DFT results

formula  symmetry  method  result
K₂P₂O₅F₂  C2/c, No. 15  DFT-r2SCAN  Fröhlich coupling constant α for electrons 3.70; electron polaron stabilization energy 162 meV; m*_pol (electron) 1.3 m_e; valence-band Fröhlich constant 19.6; average ħω_LO 42 meV
tungsten telluride WTe₂  P6̄m2, No. 187  r2SCAN+rVV10 and r2SCAN  Fröhlich coupling constant α for electrons 0.050; electron polaron stabilization energy 1.3 meV; m*_pol (electron) 0.48 m_e; valence-band Fröhlich constant 0.055; hole-polaron binding energy Eb 1.4 meV; hole polaron effective mass 0.53 m_e
BiGaTeO6  P312  DFT-r2SCAN  Fröhlich coupling constant α for electrons 2.04; electron polaron stabilization energy 117 meV; m*_pol (electron) 0.76 m_e; valence-band Fröhlich constant 2.29; hole-polaron binding energy Eb 131 meV; hole polaron effective mass 1.0 m_e
CaBiO(PO₄)  P1̄, No. 2  DFT-r2SCAN  Fröhlich coupling constant α for electrons 3.93; electron polaron stabilization energy 237 meV; m*_pol (electron) 3.9 m_e; valence-band Fröhlich constant 4.40; hole-polaron binding energy Eb 267 meV; hole polaron effective mass 6.4 m_e
LaPdSbO6  P312  DFT-r2SCAN  Fröhlich coupling constant α for electrons 3.50; electron polaron stabilization energy 177 meV; m*_pol (electron) 4.8 m_e; average ħω_LO 49 meV
barium silver sulfide Ba₃Ag₂S₄  C2/m, No. 12  r2SCAN+rVV10 and r2SCAN  Fröhlich coupling constant α for electrons 1.40; electron polaron stabilization energy 42 meV; m*_pol (electron) 0.45 m_e; valence-band Fröhlich constant 2.67; hole-polaron binding energy Eb 81 meV; average ħω_LO 29 meV
Na₂ZnGeO₄  Pc, No. 7  DFT-r2SCAN  Fröhlich coupling constant α for electrons 1.70; electron polaron stabilization energy 110 meV; m*_pol (electron) 0.52 m_e; average ħω_LO 63 meV
Sr₄GeN₄  C2/c, No. 15  DFT-r2SCAN  Fröhlich coupling constant α for electrons 1.04; electron polaron stabilization energy 53 meV; m*_pol (electron) 0.36 m_e
yttrium copper indium oxide YCu₂InO₄  P3̄m1, No. 164  DFT-r2SCAN  Fröhlich coupling constant α for electrons 1.12; electron polaron stabilization energy 65 meV; m*_pol (electron) 0.64 m_e; valence-band Fröhlich constant 3.08; hole-polaron binding energy Eb 184 meV
coulsellite (Na₃CaMg₃AlF₁₄)  -  DFT-r2SCAN  Fröhlich coupling constant α for electrons 4.88; electron polaron stabilization energy 263 meV; m*_pol (electron) 2.1 m_e; valence-band Fröhlich constant 25.9; average ħω_LO 50 meV
Ta2O5  C2/m  r2SCAN+rVV10 and r2SCAN  Fröhlich coupling constant α for electrons 2.07; electron polaron stabilization energy 174 meV; m*_pol (electron) 0.93 m_e; average ħω_LO 83 meV
lanthanum indium sulfide LaInS₃  Pnma, No. 62  DFT-r2SCAN  Fröhlich coupling constant α for electrons 1.30; electron polaron stabilization energy 45 meV; m*_pol (electron) 0.73 m_e; valence-band Fröhlich constant 2.06; hole-polaron binding energy Eb 72 meV
Ag₂SeO₃  P2₁/c, No. 14  DFT-r2SCAN  Fröhlich coupling constant α for electrons 2.62; electron polaron stabilization energy 85 meV; m*_pol (electron) 1.6 m_e; average ħω_LO 31 meV